Simulation summary

TM run on C6MoSi4Ta (P3m1) finished: unit-cell volume (Z = 1) = 135.5 Å³
HISS run on HfTe (Pnma) finished: unit-cell volume (Z = 4) = 188.7 Å³
r2SCAN+rVV10 run on defect chalcopyrite CdIn2Se4 finished: unit-cell volume (14 atoms) = 400.0 Å³, volume per atom = 28.57 Å³
DFT-r2SCAN run on Ti4GaSi7 (I-4m2) finished: unit-cell volume (24 atoms) = 344.9 Å³
PET-OMat-S (machine-learned potential) run on NiPd3 (P4/nmm) finished: unit-cell volume (Z = 2) = 113.7 Å³
DFT-r2SCAN run on Ge6Hf2Nb4Sb5Te (P4mm) finished: unit-cell volume (18 atoms) = 355.9 Å³
r2SCAN+rVV10 run on BrTe2 (Pnma) finished: unit-cell volume = 800.4 Å³, number of formula units Z = 8, volume per atom = 33.35 Å³
DFT (LDA) run on BiSeI (P21/m) finished: unit-cell volume = 202.5 Å³, number of atoms in the cell = 6, volume per atom = 33.74 Å³
r2SCAN+SOC run on Ga4MoTiV (I-4m2) finished: unit-cell volume = 212.1 Å³, number of formula units Z = 2
DFT-PBEsol run on B2Fe3Ni (Fmm2) finished: unit-cell volume = 207.9 Å³, number of formula units Z = 4
B3LYP run on CaMnO8S2 (C2/m) finished: unit-cell volume (Z = 2) = 324.0 Å³
DFT-r2SCAN run on Li2O3Os (C2/m) finished: unit-cell volume = 213.6 Å³, number of formula units Z = 4